Simulation summary

formula & symmetry & system & theory & result \\
\hline
orthorhombic Tl$_{2}$Hg$_{2}$CdS$_{4}$ & Pbcn & temperature: 300 & Boltzmann equation in PET-MAD, on a structure that the potential relaxed and DFT didn't & average phonon linewidth-to-frequency ratio at 300 K from the Boltzmann transport equation with a machine-learned interatomic potential 12.25 % \\
monoclinic GaV$_{2}$O$_{4}$F & C2/m & temperature: 300 & Boltzmann equation in PET-OMat, on a structure that the potential relaxed and DFT didn't & average phonon linewidth-to-frequency ratio at 300 K from the Boltzmann transport equation with a machine-learned interatomic potential 1.29 %; fractional contribution of the wave-like channel to κ$_{ph}$ at T = 300 K from the BTE using a machine-learning potential (MLP) 2.66 %; τ$_{4ph}$⁻¹/τ$_{tot}$⁻¹ for heat-carrying phonons at T = 300 K (machine-learned potential, Boltzmann equation) 5.1 %; phonon mean free path at 50% cumulative lattice thermal conductivity at 300 K (BTE, machine-learning potential) 32.2 nm \\
NiO & Fm-3m & temperature: 300 & Boltzmann equation in PET-OMat, on a structure that the potential relaxed and DFT didn't & average phonon linewidth-to-frequency ratio at 300 K from the Boltzmann transport equation with a machine-learned interatomic potential 2.20 %; fractional contribution of the wave-like channel to κ$_{ph}$ at T = 300 K from the BTE using a machine-learning potential (MLP) 1.00 %; τ$_{4ph}$⁻¹/τ$_{tot}$⁻¹ for heat-carrying phonons at T = 300 K (machine-learned potential, Boltzmann equation) 15.0 %; phonon mean free path at 50% cumulative lattice thermal conductivity at 300 K (BTE, machine-learning potential) 156.0 nm \\